The (110) surface of VMnCoSi (F-43m) (4.0 Å film) was studied in PBEsol+DMFT, where its electronic specific-heat coefficient γ equals 18.312 mJ/(mol K²).
CdTe2 (Pa-3, No. 205) (element: Te) was studied in r2SCAN+rVV10, harmonic, where its ratio of upper to lower edge energy of the lowest-energy phonon gap with the r2SCAN meta-GGA (taken as 1 if gapless) equals 1.39, its E_ZPE (r2SCAN) equals 17.1 meV/atom, its harmonic vibrational entropy at 298 K from r2SCAN equals 146.4 J/(mol K), its tellurium phonon band centre ωav (r2SCAN) equals 100 cm^-1, its mean force constant of Te (r2SCAN) equals 91 N/m and its RMS displacement of Te along one axis at 0 K (r2SCAN) equals 0.0416 Å.
The (110) surface of Cu3GeO4 (Pmn21, No. 31) (8.3 Å film) was studied in PBEsol+DMFT, where its electronic specific-heat coefficient γ equals 6.968 mJ/(mol K²).
LaSn5 (Immm) was studied in r2SCAN, where its energy above the ground-state hull equals 36 meV/atom, its crystal binding energy relative to isolated atoms equals 3.71 eV per atom, its Fermi-level density of states equals 0.49 per eV per atom, its unrenormalized Sommerfeld coefficient γ0 equals 6.84 mJ/(mol K²), its crystal density equals 7.14 g/cc and its ΔHf (incl. SOC) equals -0.339 eV per atom.
Within r2SCAN, Ti2MnRh3 (Cmmm) is found to have an energy above the ground-state hull of 12 meV/atom, a crystal binding energy relative to isolated atoms of 5.58 eV per atom, a Fermi-level density of states of 0.50 per eV per atom, an unrenormalized Sommerfeld coefficient γ0 of 7.02 mJ/(mol K²) and a crystal density of 8.79 g/cc.
CaAu2Zn3 (C2/m, No. 12) was studied in r2SCAN, where its energy above the ground-state hull equals 61 meV/atom, its crystal binding energy relative to isolated atoms equals 2.65 eV per atom, its Fermi-level density of states equals 0.29 per eV per atom, its unrenormalized Sommerfeld coefficient γ0 equals 4.14 mJ/(mol K²), its crystal density equals 8.94 g/cc and its ΔHf (incl. SOC) equals -0.437 eV per atom.
NiPdGaF6 (C2/c, No. 15) was studied in r2SCAN+U, where its S_vib at 50 K equals 22.5 J/(mol K), its S_vib at 100 K equals 68.4 J/(mol K), its S_vib at 200 K equals 155.7 J/(mol K), its S_vib at 298 K equals 225.9 J/(mol K), its S_vib at 600 K equals 369.0 J/(mol K) and its S_vib at 1000 K equals 480.6 J/(mol K).
Within r2SCAN, Rb2SnO2 (P212121) is found to have a heat capacity Cv at 50 K of 50.0 J/(mol K), a heat capacity Cv at 100 K of 78.0 J/(mol K), a heat capacity Cv at 200 K of 102.0 J/(mol K), a heat capacity Cv at 298 K of 112.0 J/(mol K), a heat capacity Cv at 600 K of 121.0 J/(mol K) and a heat capacity Cv at 1000 K of 123.5 J/(mol K).